Computed values

a (100)-oriented orthorhombic TmNiB₄ surface (Pbam) (terminated by B over TmNiB₂, B, B and TmNiB) was studied in DFT (r2SCAN), where its directionally averaged tensile surface stress equals 1.6 N/m. Within DFT (r2SCAN), a (0001)-oriented NiAs-type IrSb surface (terminated by half a layer of Sb over Ir) is found to have a directionally averaged tensile surface stress of 4.7 N/m. Within DFT (r2SCAN), a (101)-oriented tetragonal BaSr₃Ti₄O₁₂ surface (P4/mmm) (terminated by half a layer of BaO over TiO₂) is found to have a directionally averaged tensile surface stress of 1.3 N/m. Within DFT (r2SCAN), a (100)-oriented monoclinic Yb₂Cr₂C₃ surface (C2/m) (terminated by half a layer of C over Yb) is found to have a directionally averaged tensile surface stress of 1.8 N/m. Within DFT (r2SCAN), a (111)-oriented tetragonal Ni₂CuAl surface (P4/mmm) (terminated by Ni₂CuAl over Ni₂CuAl) is found to have a directionally averaged tensile surface stress of 2.3 N/m. Within DFT (r2SCAN), a (110)-oriented orthorhombic BaGe surface (Cmcm) (terminated by Ba over Ge) is found to have a directionally averaged tensile surface stress of 1.0 N/m. a (010)-oriented monoclinic La₂Mo₃O₁₂ surface (C2/c) (terminated by 2 O over 4 O) was studied in DFT (r2SCAN), where its directionally averaged tensile surface stress equals 0.2 N/m. The (001) surface of MnFe2B4 (Immm) (ending in Fe over B) was studied in DFT (r2SCAN), where its directionally averaged tensile surface stress equals 2.3 N/m. Within DFT (r2SCAN), a (101)-oriented tetragonal Fe₄Ir surface (I4/m) (terminated by Fe over Fe and Ir) is found to have a directionally averaged tensile surface stress of 3.2 N/m. Within r2SCAN+rVV10, the (100) surface of C14H20CoCuN4O12 (P-1) (ending in O over H and HO) is found to have a directionally averaged tensile surface stress of 0.1 N/m. a (101)-oriented tetragonal CePdSb₂ surface (P4/nmm) (terminated by Sb over PdSb) was studied in DFT (r2SCAN), where its directionally averaged tensile surface stress equals 0.6 N/m. The (011) surface of MnSb2F12 (P-1) (ending in F over F and F) was studied in r2SCAN+U+rVV10, where its directionally averaged tensile surface stress equals 0.3 N/m. The (11-21) surface of W2C (P-31m) (ending in half a plane of C over 3 W) was studied in DFT (r2SCAN), where its directionally averaged tensile surface stress equals 2.5 N/m. Within DFT (r2SCAN), a (101)-oriented orthorhombic Ca₂Si surface (terminated by CaSi over Ca) is found to have a directionally averaged tensile surface stress of 0.0 N/m. a (110)-oriented orthorhombic Ge₂TeSe surface (Pmc2₁) (terminated by Ge₂TeSe over Ge₂TeSe) was studied in r2SCAN+rVV10, where its directionally averaged tensile surface stress equals -0.1 N/m. a (101)-oriented tetragonal YbRh₂Si₂ surface (I4/mmm) (terminated by half a layer of Yb over Rh) was studied in DFT (r2SCAN), where its directionally averaged tensile surface stress equals 0.7 N/m. Within DFT (r2SCAN), the (001) surface of BaIn4 (I4/mmm) (ending in half a plane of Ba over In) is found to have a directionally averaged tensile surface stress of 0.7 N/m. a (111)-oriented cubic Ni₃Ga surface (Pm3̄m) (terminated by Ni₃Ga over Ni₃Ga) was studied in DFT (r2SCAN), where its directionally averaged tensile surface stress equals 2.4 N/m. a (013)-oriented orthorhombic CoNi₂ surface (Immm) (terminated by CoNi₂ over CoNi₂) was studied in DFT (r2SCAN), where its directionally averaged tensile surface stress equals 2.1 N/m. Within DFT (r2SCAN), a (101)-oriented tetragonal CaRh₂P₂ surface (I4/mmm) (terminated by P over Rh) is found to have a directionally averaged tensile surface stress of -0.3 N/m. Within DFT (r2SCAN), a (110)-oriented orthorhombic Nb₂Pt₃ surface (Immm) (terminated by Nb₂Pt₃ over Nb₂Pt₃) is found to have a directionally averaged tensile surface stress of 3.0 N/m. Within DFT (r2SCAN), a (213̄4)-oriented rhombohedral NaSnS₂ surface (R3̄m) (terminated by NaSnS₂ over NaSnS₂) is found to have a directionally averaged tensile surface stress of 0.6 N/m. Within DFT (r2SCAN), the (10-10) surface of LaScPt2Si2 (P-3m1) (ending in half a plane of LaSc over PtSi) is found to have a directionally averaged tensile surface stress of 1.2 N/m. Within r2SCAN+rVV10, the (11-2) surface of Y6Ge2Te3S (C2/m) (ending in 3 Y over Ge2Te3S) is found to have a directionally averaged tensile surface stress of 1.2 N/m.